According to PBEsol, NbGaF6 (P312, #149) (remark: doubtful) has a cell volume V (8 atoms) of 148.9 Å³.
According to PBE+D3(BJ), HfTiCl8 (P-1) has a cell volume V of 521.2 Å³ and a number of atoms in the cell of 20.
According to BEEF-vdW, Mg3Au2Ag (P4/mmm, #123) has a cell volume V of 112.0 Å³, a number of formula units Z of 1 and a volume per atom of 18.67 Å³.
According to r²SCAN, Li3GdAs2 (P-3m1, #164) has a cell volume V (Z = 1) of 106.5 Å³.
According to r²SCAN, Fe5NiRh6 (Cmmm, #65) has a cell volume V of 318.7 Å³, a number of formula units Z of 2 and a volume per atom of 13.28 Å³.
At the r²SCAN level, La3Co2Al3 (C2/m, #12) shows a cell volume V (Z = 2) of 356.3 Å³.
At the vdW-DF-cx level, Y3IrO (Cmcm, #63) shows a cell volume V of 395.2 Å³, a number of formula units Z of 4 and a volume per atom of 19.76 Å³.
At the r²SCAN level, La5GaSn2 (I4/mcm, #140) shows a cell volume V (32 atoms) of 1043 Å³ and a volume per atom of 32.59 Å³.
According to PBE, PtCu (P-6m2, #187) has a cell volume V (2 atoms) of 28.09 Å³.
According to MACE-MPA-0 (machine-learned potential), CsCl-type CoAl has a cell volume V of 23.16 Å³, a number of atoms in the cell of 2 and a volume per atom of 11.58 Å³.
According to PBEsol, Sc2HfSe4 (Cmmm, #65) has a cell volume V (Z = 2) of 301.6 Å³.
At the PBEsol level, t-ZrO2 shows a cell volume V of 66.37 Å³, a number of atoms in the cell of 6 and a volume per atom of 11.06 Å³.
At the PBEsol level, CoCuIn (P63/mmc) shows a cell volume V of 83.57 Å³, a number of formula units Z of 2 and a volume per atom of 13.93 Å³.
According to r2SCAN+rVV10, K2CuP (Cmcm, #63) has a cell volume V (Z = 4) of 406.9 Å³.
At the r²SCAN level, BaSrCr2O4 (P4/mmm, #123) shows a cell volume V of 115.7 Å³ and a number of atoms in the cell of 8.
At the r²SCAN level, K2BaRhO4 (I-4m2, #119) shows a cell volume V (16 atoms) of 277.9 Å³.
At the r²SCAN level, GaVO4 (P-1, #2) shows a cell volume V of 450.7 Å³ and a number of atoms in the cell of 36.
According to r²SCAN, Sc2Te2S (R-3m) has a cell volume V (hexagonal axes) of 405.3 Å³ and a number of formula units Z of 3.
According to r²SCAN, Fe5Zn2B2 (Cmce, #64) has a cell volume V (Z = 4) of 386.6 Å³ and a volume per atom of 10.74 Å³.
According to r²SCAN, TiCrIr6 (P-6m2, #187) has a cell volume V of 112.0 Å³ and a number of atoms in the cell of 8.
At the PBE level, RbKGeF6 (P3m1, #156) shows a cell volume V of 147.5 Å³, a number of formula units Z of 1 and a volume per atom of 16.39 Å³.
At the PET-OMAD-S+D3(BJ) (machine-learned potential) level, Li6SbBi (R-3m) shows a cell volume V (hexagonal axes, Z = 3) of 389.2 Å³ and a volume per atom of 16.22 Å³.
At the HSE06 level, HgZn3SeTe3 (P3m1) shows a cell volume V (8 atoms) of 232.4 Å³ and a volume per atom of 29.05 Å³.
At the PBEsol level, CsPd5BiS2 (P4/mmm, #123) shows a cell volume V of 180.6 Å³, a number of formula units Z of 1 and a volume per atom of 20.07 Å³.